Calculated properties

| compound | space group | system | functional | remark | formation energy with Fermi level in mid gap [eV] |
|---|---|---|---|---|---|
| chalcopyrite cadmium germanium arsenide | - | Al on the Ge site, at the chemical potential limit most favorable to the defect | r2SCAN+rVV10 with HSE06 band edges | - | 0.28 |
| SrAuScTe3 | P21/m | Te vacancy, site 2e at 0.71 0.25 0.46, in the growth that favours it most | r2SCAN+rVV10 with HSE06 band edges | further charges may be stable | 1.33 |
| Cu2CdSnSe2S2 | Fmm2 | Sb on the Sn site, at the chemical potential limit most favorable to the defect | r2SCAN with HSE06 band edges | - | 0.69 |
| ErMoO4F | P2_1/c | F-on-O antisite, Wyckoff position 4e (0.31, 0.22, 0.29), at the chemical potential limit most favorable to the defect | r2SCAN with HSE06 band edges | further charges may be stable | 0.45 |
| NdB3O6 (neodymium metaborate) | C2/c | Si on the B site, 8f position, fractional coordinates 0.23, 0.43, 0.08, synthesis conditions most favouring the defect | r2SCAN with HSE06 band edges | - | 0.72 |
| Ba5Si2N6 | P2_12_12_1 | O on the N site, Wyckoff position 4a at (0.14, 0.56, 0.56), chemical potentials set by the host's decomposition phases | r2SCAN with HSE06 band edges | - | 0.31 |
| 6H-ZnS | P63mc | In on Zn's site, site 2b at 1/3 2/3 0.17, in the growth that favours it most | r2SCAN with HSE06 band edges | further charges may be stable | 0.16 |
| columbite-type zinc metavanadate | - | missing vanadium atom, at the chemical potential limit most favorable to the defect | r2SCAN with HSE06 band edges | - | 5.71 |
| clinopyroxene magnesium metagermanate | C2/c | Nd on the Mg site, Wyckoff position 4e (0, 0.73, 0.25), at the chemical potential limit most favorable to the defect | r2SCAN with HSE06 band edges | further charges may be stable | 0.91 |
| Mg4Sb2O9 | P-3c1 | Sb-on-Mg antisite, Wyckoff position 4d (1/3, 2/3, 0.02), most favorable growth conditions for the defect | r2SCAN with HSE06 band edges | further charges may be stable | 0.31 |
| C16H10Cl4O6Zn | P-1 | missing H atom, 2i site, fractional coordinates 0.5, 0.63, 0.51, in equilibrium with the competing phases the host would decompose into | r2SCAN+rVV10 with HSE06 band edges | further charges may be stable | 1.18 |
| Ba2LaAg5S6 | C2/m | missing Ba atom, at the chemical potential limit most favorable to the defect | r2SCAN with HSE06 band edges | further charges may be stable | 0.31 |
| SrY2O4 (strontium yttrium oxide) | Fd-3m | O self-interstitial, at the chemical potential limit most favorable to the defect | r2SCAN with HSE06 band edges | - | 1.32 |
| ScAl3C3 | P6_3/mmc | B on the C site, Wyckoff position 4f (1/3, 2/3, 0.09), most favorable growth conditions for the defect | r2SCAN with HSE06 band edges | - | 1.01 |
| K3MnCrO8 | R3m | O vacancy, site 9b at 0.18 0.82 0.3, in equilibrium with the phases into which the crystal would decompose | r2SCAN with HSE06 band edges | further charges may be stable | 0.54 |
| MgSnAsP | I2_12_12_1 | As-on-P antisite, at the chemical potential limit most favorable to the defect | r2SCAN+rVV10 with HSE06 band edges | - | -0.05 |